TaV2Fe3 in No. 123 by DFT-r2SCAN -> Curie point Tc 1170 K, MFA critical temperature Tc 1560 K, paramagnetic Curie temperature θp -2300 K, spin wave (SW) bandwidth WSW 709 meV
Na3Ca2PdO6 in No. 12 by DFT-r2SCAN -> Curie point Tc 116 K, MFA critical temperature Tc 149 K, paramagnetic Curie temperature θp 149 K, spin wave (SW) bandwidth WSW 121 meV
TlLa2NiO6 in P21/c by r²SCAN+U -> Curie point Tc 44 K, MFA critical temperature Tc 55 K, paramagnetic Curie temperature θp 55 K, spin wave (SW) bandwidth WSW 45 meV, magnon stiffness constant D 157 meV Å², exchange stiffness coefficient 0.47 pJ/m
Ca2CrSbO6 in P21/c by r²SCAN+U -> Curie point Tc 18 K, MFA critical temperature Tc 22 K, paramagnetic Curie temperature θp 22 K, spin wave (SW) bandwidth WSW 5.4 meV, magnon stiffness constant D 19 meV Å², exchange stiffness coefficient 0.19 pJ/m
Pd2Pt in No. 139 by DFT-r2SCAN -> Curie point Tc 271 K, MFA critical temperature Tc 332 K, paramagnetic Curie temperature θp 332 K, spin wave (SW) bandwidth WSW 695 meV
ScNi4Pt in No. 216 by DFT-r2SCAN -> Curie point Tc 268 K, MFA critical temperature Tc 365 K, paramagnetic Curie temperature θp 365 K, spin wave (SW) bandwidth WSW 593 meV
TiCrP in No. 189 by DFT-r2SCAN -> Curie point Tc 62 K, MFA critical temperature Tc 68 K, paramagnetic Curie temperature θp 68 K, spin wave (SW) bandwidth WSW 171 meV
SrZrRuO6 in P-31c by DFT-r2SCAN -> Curie point Tc 202 K, MFA critical temperature Tc 260 K, paramagnetic Curie temperature θp 260 K, spin wave (SW) bandwidth WSW 92 meV
CaSc2VO6 in No. 1 by r²SCAN+U -> Curie point Tc 2.8 K, MFA critical temperature Tc 3.7 K, paramagnetic Curie temperature θp 3.7 K, spin wave (SW) bandwidth WSW 2.8 meV, magnon stiffness constant D 9.0 meV Å², exchange stiffness coefficient 0.03 pJ/m